Crystal; Space group; System; Method; Remark; Result
Ni4PtSn; P6/mmm; -; r²SCAN; -; "net magnetization 0.32 T; electron spin polarisation at εF -64 %"
thortveitite-type In₂Ge₂O₇; -; -; r2SCAN, harmonic; -; "lowest zone-centre optical mode frequency calculated with r2SCAN (negative if imaginary) -9 cm-1; frequency of the top phonon branch at Γ at the r2SCAN level, ignoring LO-TO splitting 1020 cm-1; lowest cell-doubling phonon frequency (r2SCAN, negative if imaginary) -48 cm-1; r2SCAN most negative phonon frequency (0 if no imaginary modes) -48 cm-1; maximum phonon wavenumber at the r2SCAN level 1061 cm-1"
Zr₃Fe₂Rh; P4/mmm; -; r²SCAN; -; "elastic constant C11 223 GPa; elastic constant C12 85.7 GPa; elastic constant C13 75.3 GPa; elastic constant C33 221 GPa; elastic constant C44 35.4 GPa; elastic constant C66 50.8 GPa"
BaAlZn₂Ga₂; P3̄m1; -; r²SCAN; -; "free-carrier plasma energy averaged over all directions 5.674 eV; Drude plasma frequency for light polarized in the basal plane 6.499 eV; free-carrier plasma energy in the c direction 3.476 eV; bulk resistivity × MFP, directional mean 13.55 10⁻¹⁶ Ω m²; ρλ perpendicular to the c-axis 10.74 10⁻¹⁶ Ω m²; ρλ along the c-axis 28.42 10⁻¹⁶ Ω m²"
C₇H₆N₄O₂; P2₁/c; -; r2SCAN+rVV10; -; "ΔE_hull 180 meV atom⁻¹; cohesive energy per atom 5.14 eV/atom; density 1.74 g/cc"
ScNiPt₂; P4/mmm; -; r2SCAN + SOC; -; "MCA constant -0.18 MJ/m³; E_MCA -0.068 meV per magnetic atom; spin magnetisation 0.12 T"
YPd₂In; Fm3̄m; (100) slab, terminated by a half-occupied layer of Pd over YIn; r²SCAN; -; surface energy 1.4 J/m2
K₂CuVS₄; Fddd; substitutional Cl on the S site, 1 of 16 replaced; r²SCAN; -; substitution energy -0.3 eV
Cd2Ti4SiC; P2/c; 2 + 2 superlattice; GGA-PBEsol; -; "589 nm reflectivity 48.91 %; n(589 nm) 2.994; optical constant k at λ = 589 nm 2.737; n(193 nm) 1.111; optical constant k at λ = 193 nm 2.191"
Ni₂IrSn₄; C2/m; 193Ir nuclear gamma resonance (NGR) spectrum; r²SCAN; -; chemical isomer shift of Ir relative to iridium metal -0.36 mm/s
WO₂(SeO₃); Cc; -; r²SCAN; -; bulk modulus 50 GPa
Bi₇Te₅; P3̄m1; -; r2SCAN+D4; -; cell volume per atom 35 Å^3/atom
La₂Co₂Ge; R3̄m; -; MACE-MPA-0 (machine-learned potential); -; lowest zone-centre optic mode frequency (negative when imaginary) 61.46 cm-1
Rh₂IrPt₆; P1̄; 193Ir nuclear gamma resonance (NGR) spectrum; r²SCAN; -; chemical isomer shift of Ir relative to iridium metal -0.47 mm/s
amorphous Ti60Ca40; -; -; r²SCAN; "a learned potential made the glass; the alloy has partly unmixed"; "harmonic cV at 100 K 0.367 kJ/(kg K); harmonic cV at 150 K 0.454 kJ/(kg K); harmonic cV at 200 K 0.494 kJ/(kg K); harmonic cV at 250 K 0.515 kJ/(kg K); harmonic cV at 300 K 0.527 kJ/(kg K); harmonic cV at 400 K 0.540 kJ/(kg K)"
MgPt3; I4/mmm; -; r²SCAN; -; theoretical band-gap energy 0.0 eV